Simulation summary

Formula, Symmetry, Case, Method, Remark, Result
tetragonal WAuCuTe4, #112, temperature: 300, r²SCAN, -, lattice thermal conductivity along c at 300 K by the Boltzmann equation in r2SCAN 2.18 W/(m K)
rhombohedral AlCdAsSe, #160, "Al monovacancy, in the growth regime where the defect forms most readily", r2SCAN+rVV10 with HSE06 band edges, further charges may be stable, formation energy with Fermi level at valence band top (charge +1) 2.37 eV; formation energy with Fermi level at valence band top (charge 0) 3.26 eV; formation energy with Fermi level at valence band top (charge -1) 4.26 eV; formation energy with Fermi level at valence band top (charge -2) 5.20 eV; formation energy with Fermi level at valence band top (charge -3) 6.86 eV
cubic VAlCa2O6, #225, -, GGA-PBEsol, -, lowest optical phonon at the zone centre (negative if imaginary) -176.8 cm⁻¹; birefringence (extraordinary less ordinary index) 0.000
monoclinic PuRb2O2Br4, #12, -, r2SCAN+rVV10, -, magnetisation 0.087 T
tetragonal InCd2AgSe4, #121, p-type conduction, r2SCAN + SOC, "The undoped crystal's own electrons and holes change the coefficient by 10 μV/K or more up to 10¹⁹ per cm³ at 900 K, and the second set's often at heavier doping and lower temperature too. Those values hang on the gap, and on giving electrons and holes the same relaxation time. r2SCAN usually makes a gap too narrow. HSE06 gives these bands a gap of 1.13 eV", Seebeck coefficient at 300 K (doping 1e+18 per cm³) 468 μV/K; Seebeck coefficient at 300 K (doping 1e+19 per cm³) 282 μV/K; Seebeck coefficient at 300 K (doping 1e+20 per cm³) 140 μV/K; Seebeck coefficient at 300 K (doping 1e+21 per cm³) 56 μV/K
tetragonal AgRh2Ti3, #123, -, HSE06, -, net magnetic moment 0.42 μB per atom
monoclinic RhKSeS, #12, -, HSE06, -, density 4.895 g/cm³; mean distance to the nearest neighbour 2.623 Å; lattice constant a 15.64 Å; lattice constant b 3.728 Å; lattice constant c 6.449 Å; β of the conventional cell 114.0 °
RbMnPaN3, P21/m, -, r²SCAN, -, electron density of states mass 5.1 m_e; effective density of conduction states at 300 K 2.9e+20 per cm³; distance to the next conduction band of its spin 0.21 eV; hole mass 1.2 m_e; hole density of states mass 5.8 m_e; effective density of valence states at 300 K 3.5e+20 per cm³
tetragonal Fe5MoHf2B2, #127, -, r²SCAN, -, "electrons per atom (filled shells, Hf 5d) 3.1; band centre from the Fermi level (filled shells, Hf 5d) -2.76 eV; electrons per atom (filled shells, Mo 4d) 5.2; band centre from the Fermi level (filled shells, Mo 4d) -3.07 eV; electrons per atom (filled shells, Fe 3d) 6.9; band centre from the Fermi level (filled shells, Fe 3d) -1.94 eV"
Sr2NiIrIn4, Amm2, -, r²SCAN, -, field gradient Vzz (Ni) -1.78 ×10²¹ V/m²; field gradient's asymmetry (Ni) 0.75; quadrupole coupling size (Ni) 6.97 MHz; highest NQR line (Ni) 3.79 MHz
trigonal LaCaNaBr6, #143, -, MACE-MPA-0 (machine-learned potential), -, elastic constant C44 17.75 GPa; Poisson's ratio (Hill average) 0.330; longitudinal speed of sound in a polycrystal 3.280 km/s; transverse speed of sound in a polycrystal 1.653 km/s; elastic Debye temperature 180.1 K
V3Sb(PO4)4, Pm, 121Sb Mössbauer spectrum, r²SCAN, -, isomer shift against InSb (Sb) -10.87 mm/s; quadrupole coupling (Sb) 4.57 mm/s; field gradient Vzz (Sb) -10.4 ×10²¹ V/m²; field gradient's asymmetry (Sb) 0.53